Within r2SCAN+rVV10, the P3₂21 SiO₂(101̄0)/Pm3̄m RuAl(110) interface (remark: this method missed its lab check) is found to have a normal component of the film's electronic dielectric tensor of 2.43.